Simulation summary

MACE-MPA-0 (machine-learned potential) run on MoTa2HfC4 (R3m, No. 160) finished: cell volume V (hexagonal axes) = 270.1 Å³, number of atoms in the cell = 24
PBEsol run on BiSeO (I4/mmm) finished: conventional cell volume = 243.0 Å³, number of formula units Z = 4
r2SCAN run on WTaNbMo3 (Cmm2) finished: conventional cell volume = 196.5 Å³, number of formula units Z = 2
HSE06 run on AuLiPd2Sc2 (Amm2, No. 38) finished: conventional cell volume (12 atoms) = 208.1 Å³, volume per atom = 17.34 Å³
OFR2 run on MoTiGe4 (Cmmm, No. 65) finished: unit cell volume = 183.4 Å³, number of atoms in the cell = 12
revPBE run on AlCu (Fd-3m, No. 227) finished: unit cell volume (Z = 8) = 229.2 Å³, volume per atom = 14.33 Å³
HSE06 run on Cd2SiGePSbAs2 (P1, No. 1) finished: unit cell volume = 202.6 Å³, number of formula units Z = 1
AM05 run on hexagonal close-packed W finished: conventional cell volume = 31.98 Å³, number of atoms in the cell = 2
rVV10 run on C10H2Br2O2S2 (C2/c) finished: conventional cell volume (144 atoms) = 2066 Å³
r2SCAN run on Ga2Au2SrBa (P-3m1, No. 164) finished: cell volume (6 atoms) = 160.7 Å³, volume per atom = 26.79 Å³
PBE run on NiIr2Fe (P4/mmm, No. 123) (remark: not the ground state) finished: volume of the conventional unit cell (4 atoms) = 51.95 Å³, volume per atom = 12.99 Å³
r²SCAN+rVV10 run on Ba2RhH2 (I4/mmm) finished: cell volume V (Z = 2) = 245.5 Å³